First-principles data

tetragonal Bi₄InPd₁₅ (P4/mmm, tetragonal)
functional: MS2
unit cell volume: 330.8 Å³
number of atoms in the cell: 20

orthorhombic Cd₃SeTe₂ (Imm2, orthorhombic)
functional: SevenNet-l3i5 (machine-learned potential)
cell volume V: 410.3 Å³
number of atoms in the cell: 12

tetragonal Li₂MnS₄Si (I4̄, tetragonal)
functional: r2SCAN meta-GGA
unit cell volume: 320.5 Å³
number of atoms in the cell: 16

cubic AgCa₂In (Fm3̄m, cubic)
functional: DFT-LDA
cell volume: 391.0 Å³
number of formula units Z: 4

cubic FSi₆₄ (P4̄3m, cubic)
functional: r2SCAN meta-GGA
volume of the unit cell: 1297 Å³
number of atoms in the cell: 65
volume per atom: 19.95 Å³

orthorhombic Ag₃In₂Ni₃Sb₂ (Pmm2, orthorhombic)
functional: DFT-LDA
cell volume V: 183.5 Å³
number of formula units Z: 1

monoclinic CO₅Ti₄ (C2/m, monoclinic)
functional: r2SCAN+U
cell volume (Z = 2): 218.8 Å³

hexagonal Al₉BaNi₂ (P6/mmm, hexagonal)
functional: DFT (PBE)
unit cell volume: 217.2 Å³
number of formula units Z: 1

tetragonal BaRh₂Sb₂ (P4/nmm, tetragonal)
functional: r2SCAN+rVV10
unit cell volume: 228.9 Å³
number of atoms in the cell: 10

cubic Ba₂CdO₆Se (Fm3̄m, cubic)
functional: DFT (PBEsol)
unit cell volume: 541.4 Å³
number of formula units Z: 4

Cs4YNp3S8 (R-3m)
functional: r2SCAN+rVV10
unit cell volume (hexagonal axes, Z = 3): 1439 Å³
volume per atom: 29.97 Å³

tetragonal YbCl₂ (ytterbium dichloride) (P4₂/mnm, tetragonal)
functional: HSE06 hybrid DFT
unit cell volume: 179.3 Å³
number of formula units Z: 2

KLuO2 (P63/mmc)
functional: AM05
cell volume V (8 atoms): 121.6 Å³

orthorhombic AlPd₆Ti₅ (Immm, orthorhombic)
functional: r2SCAN meta-GGA
volume of the conventional unit cell: 365.5 Å³
number of formula units Z: 2

orthorhombic Ag₃Ni (Pmmm, orthorhombic)
functional: DFT-LDA
volume of the unit cell (Z = 1): 58.90 Å³

rhombohedral H₄La₂S (R3̄m, rhombohedral)
functional: TM
unit-cell volume (hexagonal axes): 302.2 Å³
number of atoms in the cell: 21

orthorhombic Br₂CoFLi (Ibam, orthorhombic)
functional: r2SCAN+U
unit cell volume: 2724 Å³
number of formula units Z: 24
volume per atom: 22.70 Å³

triclinic Cd₄S₂SeTe (P1, triclinic)
functional: r2SCAN meta-GGA
conventional cell volume: 456.8 Å³
number of formula units Z: 2

orthorhombic AgIn₂Sn₂ (Fmm2, orthorhombic)
functional: TPSS
volume of the conventional unit cell (20 atoms): 490.3 Å³
volume per atom: 24.52 Å³

trigonal AsBa₃PS₈ (P3m1, trigonal)
functional: DFT (PBEsol)
volume of the conventional unit cell (13 atoms): 329.4 Å³
volume per atom: 25.34 Å³

rhombohedral InN₂Sc (R3̄m, rhombohedral)
functional: vdW-DF2
unit cell volume (hexagonal axes): 158.5 Å³
number of formula units Z: 3

monoclinic AlCd₂CuS₃Se (Cm, monoclinic)
functional: r2SCAN meta-GGA
cell volume V: 359.2 Å³
number of atoms in the cell: 16

cubic LaB₆ (lanthanum hexaboride) (Pm3̄m, cubic)
functional: r2SCAN meta-GGA
unit cell volume (7 atoms): 71.61 Å³

cubic Co₂GaZn (Fm3̄m, cubic)
functional: TPSS
unit cell volume (16 atoms): 182.7 Å³